DFT results

compound, symmetry, case, functional, remark, result, experimental value
beryllium tetraboride (BeB₄), Immm, non-spin-polarized, r2SCAN, -, formation energy 0.26 eV/atom, BeB4 (phase not stated): formation enthalpy -20.8 kcal/mol (298 K)
GdIr₂, Fd3̄m, -, r2SCAN, -, magnetisation 1.52 T; spin polarisation at Fermi level 14 %, saturation moment per atom 2.28 μB (cubic Laves)
Cs₂AcPuS₄, P2/m, -, r2SCAN+rVV10, -, other spins edge below the valence band top 1.55 eV; other spins edge above the conduction band bottom 0.64 eV, -
BaSr₃SeTe₃, Amm2, -, GLLB-SC, doubtful, electron effective mass 0.39 m_e, -